When Zn<sub>4</sub>Sc<sub>3</sub>Si<sub>2</sub> in P-62m, no. 189 is calculated with HSEsol+SOC, the V/N is 16.2 A^3/atom.
When the (10-10) face of AlGaMn<sub>4</sub>C<sub>2</sub> in P-6m2, no. 187 (terminated by Ga (out of Mn<sub>2</sub>Ga), with 2 Mn (out of Mn<sub>2</sub>Al) and 2 C beneath) is calculated with r2SCAN, the work function is 4.36 eV.
When In<sub>4</sub>IrSr in Pmma, no. 51 is calculated with r²SCAN with spin–orbit coupling (remark: The undoped crystal's own electrons and holes change the coefficient by 10 μV/K or more up to 10²¹ per cm³ at 300 K, up to 10²¹ at 600 K and up to 10²¹ at 900 K, and the second set's often at heavier doping and lower temperature too. Those values hang on the overlap, and on giving electrons and holes the same relaxation time. HSE06 gives these bands no gap), the Seebeck coefficient S<sub>c</sub> of the undoped material at 300 K is 2 μV K⁻¹, the Seebeck coefficient S<sub>c</sub> of the undoped material at 600 K is 0 μV K⁻¹ and the Seebeck coefficient S<sub>c</sub> of the undoped material at 900 K is 0 μV K⁻¹.
When SnTeSe<sub>3</sub> in P6<sub>3</sub>mc, no. 186 is calculated with r²SCAN+rVV10, the ρ is 5.83 g/cc.